First-principles data

| Crystal | Space group | Method | Result |
|---|---|---|---|
| BaCoP<sub>2</sub>O<sub>7</sub> | P2<sub>1</sub>/c | r2SCAN+U | EFG tensor eigenvalue V<sub>zz</sub> for Ba -9.06 ×10²¹ V/m²; Ba-site field-gradient asymmetry parameter 0.85; magnitude of C<sub>Q</sub>(Ba) 51.7 MHz; highest ν<sub>NQR</sub>(Ba) 28.8 MHz; EFG tensor eigenvalue V<sub>zz</sub> for Co 8.45 ×10²¹ V/m²; Co-site field-gradient asymmetry parameter 0.89 |
| K2SrThTe4 | P2/m | r2SCAN+rVV10 | EFG tensor eigenvalue V<sub>zz</sub> for Sr 1.70 ×10²¹ V/m²; Sr-site field-gradient asymmetry parameter 0.36; magnitude of C<sub>Q</sub>(Sr) 12.5 MHz; highest ν<sub>NQR</sub>(Sr) 2.07 MHz; EFG tensor eigenvalue V<sub>zz</sub> for Th -14.1 ×10²¹ V/m²; Th-site field-gradient asymmetry parameter 0.57 |
| La<sub>4</sub>IrGe | C2/c | DFT-r2SCAN | EFG tensor eigenvalue V<sub>zz</sub> for Ge 7.22 ×10²¹ V/m²; Ge-site field-gradient asymmetry parameter 0.41; magnitude of C<sub>Q</sub>(Ge) 34.2 MHz; highest ν<sub>NQR</sub>(Ge) 5.62 MHz |
| Sr<sub>2</sub>ZrNbO<sub>6</sub> | P4/mmm | DFT-r2SCAN | EFG tensor eigenvalue V<sub>zz</sub> for Sr 0.00 ×10²¹ V/m²; EFG tensor eigenvalue V<sub>zz</sub> for Zr 5.44 ×10²¹ V/m²; Zr-site field-gradient asymmetry parameter 0.00; magnitude of C<sub>Q</sub>(Zr) 23.1 MHz; highest ν<sub>NQR</sub>(Zr) 6.94 MHz; EFG tensor eigenvalue V<sub>zz</sub> for Nb -4.21 ×10²¹ V/m² |
| TaPd<sub>4</sub>Cu<sub>3</sub> | I4/mmm | DFT-r2SCAN | EFG tensor eigenvalue V<sub>zz</sub> for Ta -8.36 ×10²¹ V/m²; Ta-site field-gradient asymmetry parameter 0.00; magnitude of C<sub>Q</sub>(Ta) 640 MHz; highest ν<sub>NQR</sub>(Ta) 137 MHz; EFG tensor eigenvalue V<sub>zz</sub> for Pd -5.60 ×10²¹ V/m²; Pd-site field-gradient asymmetry parameter 0.67 |
| SrZnP14 | Pnma | DFT-r2SCAN | EFG tensor eigenvalue V<sub>zz</sub> for Sr 4.10 ×10²¹ V/m²; Sr-site field-gradient asymmetry parameter 0.53; magnitude of C<sub>Q</sub>(Sr) 30.2 MHz; highest ν<sub>NQR</sub>(Sr) 4.92 MHz; EFG tensor eigenvalue V<sub>zz</sub> for Zn -2.83 ×10²¹ V/m²; Zn-site field-gradient asymmetry parameter 0.01 |
| BeAlF<sub>5</sub> | C2/c | DFT-r2SCAN | EFG tensor eigenvalue V<sub>zz</sub> for Be 0.074 ×10²¹ V/m²; Be-site field-gradient asymmetry parameter 0.92; magnitude of C<sub>Q</sub>(Be) 0.095 MHz; highest ν<sub>NQR</sub>(Be) 0.054 MHz; EFG tensor eigenvalue V<sub>zz</sub> for Al 0.39 ×10²¹ V/m²; Al-site field-gradient asymmetry parameter 0.42 |
| RbBaMnO<sub>4</sub> | Pnma | r2SCAN+U | EFG tensor eigenvalue V<sub>zz</sub> for Rb 2.46 ×10²¹ V/m²; Rb-site field-gradient asymmetry parameter 0.39; magnitude of C<sub>Q</sub>(Rb) 7.93 MHz; highest ν<sub>NQR</sub>(Rb) 4.07 MHz; EFG tensor eigenvalue V<sub>zz</sub> for Ba -10.6 ×10²¹ V/m²; Ba-site field-gradient asymmetry parameter 0.65 |
| YSbSe<sub>3</sub> | P2<sub>1</sub>/m | r2SCAN+rVV10 | EFG tensor eigenvalue V<sub>zz</sub> for Y 2.34 ×10²¹ V/m²; Y-site field-gradient asymmetry parameter 0.22; EFG tensor eigenvalue V<sub>zz</sub> for Sb -9.81 ×10²¹ V/m²; Sb-site field-gradient asymmetry parameter 0.00; magnitude of C<sub>Q</sub>(Sb) 129 MHz; highest ν<sub>NQR</sub>(Sb) 38.7 MHz |
| Y<sub>2</sub>IrGe | P2<sub>1</sub>/m | DFT-r2SCAN | EFG tensor eigenvalue V<sub>zz</sub> for Ge -2.75 ×10²¹ V/m²; magnitude of C<sub>Q</sub>(Ge) 13.0 MHz; highest ν<sub>NQR</sub>(Ge) 2.14 MHz |
| HfZrMnCo | P4mm | DFT-r2SCAN | EFG tensor eigenvalue V<sub>zz</sub> for Co -1.09 ×10²¹ V/m²; Co-site field-gradient asymmetry parameter 0.00; magnitude of C<sub>Q</sub>(Co) 11.1 MHz; highest ν<sub>NQR</sub>(Co) 2.37 MHz |
| Li<sub>3</sub>Pt<sub>2</sub>P | I4<sub>1</sub>/amd | DFT-r2SCAN | EFG tensor eigenvalue V<sub>zz</sub> for P 2.06 ×10²¹ V/m²; P-site field-gradient asymmetry parameter 0.00 |